Calculated properties

Formula  Space group  Functional  Result  measured
TiPd₂Cu  P4/mmm, No. 123  DFT (r2SCAN)  E above hull 60 meV per atom; cohesive energy E_c 4.67 eV atom⁻¹; DOS at the Fermi level 0.44 per eV per atom; γ_bare 4.12 mJ/(mol K²); volumetric mass density 9.39 g cm⁻³  -
V₂Co₂Ir₂ZnAl  P-4m2, No. 115  DFT (r2SCAN)  E above hull 0.0 meV per atom; cohesive energy E_c 5.27 eV atom⁻¹; DOS at the Fermi level 0.71 per eV per atom; γ_bare 13.36 mJ/(mol K²); volumetric mass density 11.23 g cm⁻³; SOC-corrected formation energy -0.499 eV atom⁻¹  -
YTaGe  I4/mmm  DFT (r2SCAN)  E above hull 37 meV per atom; cohesive energy E_c 5.98 eV atom⁻¹; DOS at the Fermi level 0.54 per eV per atom; γ_bare 3.81 mJ/(mol K²); volumetric mass density 8.98 g cm⁻³; SOC-corrected formation energy -0.664 eV atom⁻¹  -
KAuAmSe₃  Cmcm, No. 63  r²SCAN+rVV10  E above hull 54 meV per atom; cohesive energy E_c 3.74 eV atom⁻¹; DOS at the Fermi level 0.36 per eV per atom; γ_bare 5.10 mJ/(mol K²); volumetric mass density 7.41 g cm⁻³; SOC-corrected formation energy -1.193 eV atom⁻¹  -
Ti₂VTe₄  C2/m, No. 12  r²SCAN+rVV10  E above hull 0.0 meV per atom; cohesive energy E_c 4.36 eV atom⁻¹; DOS at the Fermi level 0.21 per eV per atom; γ_bare 3.43 mJ/(mol K²); volumetric mass density 6.36 g cm⁻³; SOC-corrected formation energy -0.810 eV atom⁻¹  -
ScHfFe2  Fm-3m  DFT (r2SCAN)  E above hull 214 meV per atom; cohesive energy E_c 4.91 eV atom⁻¹; DOS at the Fermi level 1.15 per eV per atom; γ_bare 10.84 mJ/(mol K²); volumetric mass density 8.72 g cm⁻³; SOC-corrected formation energy 0.015 eV atom⁻¹  -
Ba5Si3  P4/ncc  DFT (r2SCAN)  E above hull 13 meV per atom; cohesive energy E_c 3.48 eV atom⁻¹; DOS at the Fermi level 0.36 per eV per atom; γ_bare 6.80 mJ/(mol K²); volumetric mass density 4.27 g cm⁻³  -
ZrVAl  P4mm  DFT (r2SCAN)  E above hull 115 meV per atom; cohesive energy E_c 4.93 eV atom⁻¹; DOS at the Fermi level 0.60 per eV per atom; γ_bare 4.20 mJ/(mol K²); volumetric mass density 5.39 g cm⁻³  -
epsilon-NiIn  P6/mmm  DFT (r2SCAN)  E above hull 0.0 meV per atom; cohesive energy E_c 3.75 eV atom⁻¹; DOS at the Fermi level 0.42 per eV per atom; γ_bare 1.98 mJ/(mol K²); volumetric mass density 8.46 g cm⁻³  -
CaMg₂Ga₆  P6/mmm, No. 191  DFT (r2SCAN)  E above hull 86 meV per atom; cohesive energy E_c 2.73 eV atom⁻¹; DOS at the Fermi level 0.34 per eV per atom; γ_bare 7.29 mJ/(mol K²); volumetric mass density 4.75 g cm⁻³  -
Ta₆ReTc  I4/mmm, No. 139  DFT (r2SCAN)  E above hull 17 meV per atom; cohesive energy E_c 8.00 eV atom⁻¹; DOS at the Fermi level 0.56 per eV per atom; γ_bare 10.56 mJ/(mol K²); volumetric mass density 16.71 g cm⁻³; SOC-corrected formation energy -0.310 eV atom⁻¹  -
Th₃Al₂  P4/mbm, No. 127  DFT (r2SCAN)  E above hull 54 meV per atom; cohesive energy E_c 5.25 eV atom⁻¹; DOS at the Fermi level 1.26 per eV per atom; γ_bare 14.90 mJ/(mol K²); volumetric mass density 9.05 g cm⁻³; SOC-corrected formation energy -0.269 eV atom⁻¹  density 8.945 g/cm³ (X-ray density)
TiV₂Al  F-43m, No. 216  DFT (r2SCAN)  E above hull 35 meV per atom; cohesive energy E_c 4.65 eV atom⁻¹; DOS at the Fermi level 0.83 per eV per atom; γ_bare 7.80 mJ/(mol K²); volumetric mass density 4.83 g cm⁻³  -
Hf₃Ga₂Al₄  C2/m, No. 12  DFT (r2SCAN)  E above hull 105 meV per atom; cohesive energy E_c 4.76 eV atom⁻¹; DOS at the Fermi level 0.24 per eV per atom; γ_bare 5.13 mJ/(mol K²); volumetric mass density 8.21 g cm⁻³; SOC-corrected formation energy -0.409 eV atom⁻¹  -
YSn₂Se₄  Cmcm, No. 63  r²SCAN+rVV10  E above hull 96 meV per atom; cohesive energy E_c 4.14 eV atom⁻¹; DOS at the Fermi level 0.35 per eV per atom; γ_bare 5.88 mJ/(mol K²); volumetric mass density 5.81 g cm⁻³; SOC-corrected formation energy -0.980 eV atom⁻¹  -
BiPaV2O8  I-4m2  DFT (r2SCAN)  E above hull 82 meV per atom; cohesive energy E_c 6.06 eV atom⁻¹; DOS at the Fermi level 0.12 per eV per atom; γ_bare 3.2 mJ/(mol K²); volumetric mass density 6.65 g cm⁻³; SOC-corrected formation energy -2.624 eV atom⁻¹  -